{"formula": "Mg4MnSe5", "sg": "I-4", "xc": "r2SCAN+rVV10", "conduction-band effective mass [m_e]": 0.26}
{"formula": "PbUCl₆", "sg": "P-31c, No. 163", "xc": "r2SCAN+U", "conduction-band effective mass [m_e]": 11.00}
{"formula": "Cs₂GeCl₅I", "sg": "I4mm, No. 107", "xc": "DFT-PBEsol", "conduction-band effective mass [m_e]": 0.47}
{"formula": "NpH₄I₅", "sg": "P1, No. 1", "xc": "r2SCAN+rVV10", "conduction-band effective mass [m_e]": 4.10}
{"formula": "Zn₂SeS", "sg": "P-4m2, No. 115", "xc": "DFT-HSE06", "conduction-band effective mass [m_e]": 0.16}
{"formula": "Mg5HgSTe5", "sg": "Pmm2", "xc": "DFT-HSE06", "conduction-band effective mass [m_e]": 0.19}
{"formula": "Cd₃PCl₃", "sg": "Pm, No. 6", "xc": "DFT-PBEsol", "conduction-band effective mass [m_e]": 0.22}
{"formula": "orthorhombic SiP₂", "sg": "Pnma, No. 62", "case": "atomically thin sheet, 2 layers thick", "xc": "r2SCAN+rVV10", "conduction-band effective mass [m_e]": 0.26}
{"formula": "MnScInSe₃", "sg": "P2₁/m, No. 11", "xc": "r2SCAN+rVV10", "conduction-band effective mass [m_e]": 0.95}
{"formula": "Ba3Pr2UAs6", "sg": "C2/m", "xc": "r2SCAN+rVV10", "conduction-band effective mass [m_e]": 14.00}
{"formula": "Cs₃Na₂I₅", "sg": "Immm, No. 71", "xc": "r2SCAN+rVV10", "conduction-band effective mass [m_e]": 0.34}
{"formula": "Sr₄CoO₆", "sg": "R-3c, No. 167", "xc": "r2SCAN+U", "conduction-band effective mass [m_e]": 3.60}
{"formula": "Gd2ReO5", "sg": "P4/n", "xc": "DFT-r2SCAN", "conduction-band effective mass [m_e]": 1.20}
{"formula": "C₁₆H₂₂F₄I₂N₂", "sg": "P-1, No. 2", "xc": "r2SCAN+rVV10", "conduction-band effective mass [m_e]": 2.40}
{"formula": "Ag₂PdF₃Br", "sg": "Amm2, No. 38", "xc": "OFR2", "conduction-band effective mass [m_e]": 0.83}
{"formula": "SrLaCrSnO₆", "sg": "Pc, No. 7", "xc": "r2SCAN+U", "conduction-band effective mass [m_e]": 0.96}